{"compound": "Ir2 Mg2 Nb1", "space_group": "Cmmm", "method": "DFT (r2SCAN)", "energy above hull [meV/atom]": 66, "cohesive energy [eV/atom]": 5.26, "states at Fermi level [per eV per atom]": 0.53, "unenhanced Sommerfeld coefficient [mJ/(mol K²)]": 6.30, "density [g/cm³]": 9.92, "formation energy with spin-orbit coupling [eV/atom]": -0.430}
{"compound": "Al5 Ba5 Bi1", "space_group": "P-6m2", "method": "DFT (r2SCAN)", "energy above hull [meV/atom]": 0.0, "cohesive energy [eV/atom]": 3.28, "states at Fermi level [per eV per atom]": 0.20, "unenhanced Sommerfeld coefficient [mJ/(mol K²)]": 5.2, "density [g/cm³]": 4.75, "formation energy with spin-orbit coupling [eV/atom]": -0.514}
{"compound": "Be1 Mg1 O4 Zn2", "space_group": "I-42m", "method": "DFT (r2SCAN)", "vibrational entropy (50 K) [J/(mol K)]": 6.4, "vibrational entropy (100 K) [J/(mol K)]": 28.0, "vibrational entropy (200 K) [J/(mol K)]": 80.8, "vibrational entropy (298 K) [J/(mol K)]": 130.4, "vibrational entropy (600 K) [J/(mol K)]": 245.6, "vibrational entropy (1000 K) [J/(mol K)]": 341.6}
{"compound": "Hf2Ti2N3", "space_group": "Imm2", "method": "PBEsol+DMFT", "electronic heat capacity coefficient γ [mJ/(mol K²)]": 6.881}
{"compound": "Al4 As1 P3", "space_group": "P3m1", "method": "PET-OMAD-S (machine-learned potential)", "entropy at 298.15 K [J/(mol K)]": 188.56}
{"compound": "Ge3 Ho1 Ni5", "space_group": "Pnma", "method": "DFT (r2SCAN)", "energy above hull [meV/atom]": 0.0, "states at Fermi level [per eV per atom]": 0.45, "unenhanced Sommerfeld coefficient [mJ/(mol K²)]": 9.54, "density [g/cm³]": 9.19}
{"compound": "Nb2 Pd3 Se8", "space_group": "Pbam", "method": "DFT (r2SCAN)", "vibrational entropy (50 K) [J/(mol K)]": 49, "vibrational entropy (100 K) [J/(mol K)]": 151, "vibrational entropy (200 K) [J/(mol K)]": 322, "vibrational entropy (298 K) [J/(mol K)]": 439, "vibrational entropy (600 K) [J/(mol K)]": 659, "vibrational entropy (1000 K) [J/(mol K)]": 823}
{"compound": "Ge1 O8 Si1 Sn2", "space_group": "C2/m", "method": "PET-OMAD-S (machine-learned potential)", "lowest optical phonon at the zone centre (negative if imaginary) [cm⁻¹]": 121.4, "mean linear thermal expansion coefficient at 300 K [10⁻⁶/K]": 4.680, "mean Grüneisen parameter at 300 K": 1.070, "heat capacity at constant pressure at 300 K [J/(mol K)]": 213.0, "entropy at 298.15 K [J/(mol K)]": 182.5}
{"compound": "Ag1 Cu3", "space_group": "C2/m", "method": "DFT (r2SCAN)", "energy above hull [meV/atom]": 90, "cohesive energy [eV/atom]": 3.55, "states at Fermi level [per eV per atom]": 0.27, "unenhanced Sommerfeld coefficient [mJ/(mol K²)]": 2.56, "density [g/cm³]": 9.55}
{"compound": "B4 Fe3 W1", "space_group": "Pc", "method": "PBEsol+DMFT", "electronic heat capacity coefficient γ [mJ/(mol K²)]": 79.128}
{"compound": "Te8 Ti3 V1", "space_group": "R-3m", "system": "2D sheet, 2L", "method": "PBEsol+DMFT", "electronic heat capacity coefficient γ [mJ/(mol K²)]": 42.73}
{"compound": "Ge1 Se4 Sn1", "space_group": "P-42c", "method": "r2SCAN+rVV10", "vibrational entropy (50 K) [J/(mol K)]": 45.0, "vibrational entropy (100 K) [J/(mol K)]": 101.4, "vibrational entropy (200 K) [J/(mol K)]": 184.2, "vibrational entropy (298 K) [J/(mol K)]": 239.4, "vibrational entropy (600 K) [J/(mol K)]": 340.8, "vibrational entropy (1000 K) [J/(mol K)]": 417.0}
{"compound": "Fe7Co8Sn", "space_group": "Pm-3m", "method": "r2SCAN, harmonic", "ratio of the lowest phonon gap's upper edge to its lower (1 if there is no gap) by r2SCAN": 1, "zero-point energy by r2SCAN [meV per atom]": 41.0, "vibrational entropy at 298 K by r2SCAN [J/(mol K)]": 410}
{"compound": "Pd12 Si1 Y4", "space_group": "Im-3m", "method": "DFT (r2SCAN)", "energy above hull [meV/atom]": 0.0, "cohesive energy [eV/atom]": 5.08, "states at Fermi level [per eV per atom]": 0.17, "unenhanced Sommerfeld coefficient [mJ/(mol K²)]": 6.6, "density [g/cm³]": 9.44}
{"compound": "amorphous silicon barium oxide (Si0.6Ba0.4O1.6)", "method": "r2SCAN+rVV10", "remark": "a learned potential made the glass", "vibrational entropy at 300 K [k_B per atom]": 2.44, "zero-point energy [meV/atom]": 83.7}
{"compound": "Sc1 Si3 V4", "space_group": "Amm2", "method": "DFT (r2SCAN)", "energy above hull [meV/atom]": 62, "cohesive energy [eV/atom]": 5.20, "states at Fermi level [per eV per atom]": 0.45, "unenhanced Sommerfeld coefficient [mJ/(mol K²)]": 8.40, "density [g/cm³]": 4.83}
{"compound": "Lu5 Sb1 Te5", "space_group": "C2/m", "method": "a learned potential, harmonic, on a structure that the potential relaxed and DFT didn't", "ratio of the lowest phonon gap's upper edge to its lower (1 if there is no gap) by a learned potential": 1, "zero-point energy by a learned potential [meV per atom]": 19.5, "vibrational entropy at 298 K by a learned potential [J/(mol K)]": 494}
{"compound": "Au1 Ba2 Pd6 Si1", "space_group": "C2/m", "method": "DFT (r2SCAN)", "energy above hull [meV/atom]": 35, "cohesive energy [eV/atom]": 4.30, "states at Fermi level [per eV per atom]": 0.32, "unenhanced Sommerfeld coefficient [mJ/(mol K²)]": 7.6, "density [g/cm³]": 8.67, "formation energy with spin-orbit coupling [eV/atom]": -0.620}
{"compound": "amorphous Si33.8Al7.4O18.8N40", "method": "r2SCAN+rVV10", "remark": "a learned potential made the glass", "vibrational entropy at 300 K [k_B per atom]": 1.31, "zero-point energy [meV/atom]": 107}
{"compound": "B3 Mn1 W3", "space_group": "Cmcm", "method": "r2SCAN+DMFT at 600 K with a fixed double counting", "magnetic ions' share of the states at the poorer edge of the gap by DMFT, taken as 0 if there is no gap or a wide band sets it [%]": 0.00, "electronic heat capacity coefficient by DMFT [mJ/(mol K²)]": 21.98}
{"compound": "As2 Mo1", "space_group": "C2/m", "system": "biaxial ε∥ = +3.6%, (001) plane", "method": "PBEsol+DMFT", "electronic heat capacity coefficient γ [mJ/(mol K²)]": 3.579}
{"compound": "Al1 Hf1 Ni1 Pd1", "space_group": "P-3m1", "method": "PBEsol+DMFT", "electronic heat capacity coefficient γ [mJ/(mol K²)]": 6.016}
{"compound": "Ga1 O4 Ta1", "space_group": "C2/m", "method": "DFT (r2SCAN)", "vibrational entropy (50 K) [J/(mol K)]": 7.2, "vibrational entropy (100 K) [J/(mol K)]": 27.6, "vibrational entropy (200 K) [J/(mol K)]": 74.4, "vibrational entropy (298 K) [J/(mol K)]": 114.0, "vibrational entropy (600 K) [J/(mol K)]": 202.2, "vibrational entropy (1000 K) [J/(mol K)]": 274.2}
{"compound": "Pb1 Sr3 Tl2", "space_group": "Cmmm", "method": "DFT (r2SCAN)", "energy above hull [meV/atom]": 22, "cohesive energy [eV/atom]": 2.63, "states at Fermi level [per eV per atom]": 0.51, "unenhanced Sommerfeld coefficient [mJ/(mol K²)]": 7.20, "density [g/cm³]": 7.17, "formation energy with spin-orbit coupling [eV/atom]": -0.623}